Calculated properties

Compound	Symmetry	Theory	Lowest zone-center optical phonon frequency (negative if imaginary) [cm^-1]	Average lattice thermal conductivity at room temperature [W m⁻¹ K⁻¹]	Lattice contribution to the thermal conductivity normal to the c axis at room temperature [W m⁻¹ K⁻¹]	c-axis lattice thermal conductivity at room temperature [W m⁻¹ K⁻¹]	Lattice thermal conductivity (κ$_{xx}$ + κ$_{yy}$ + κ$_{zz}$)/3 at room temperature with one isotope per element [W m⁻¹ K⁻¹]
Bi2 Cd1 K2 Rb2	R$\bar{3}$m, No. 166	DFT-r2SCAN	17.56	0.612	0.632	0.573	0.613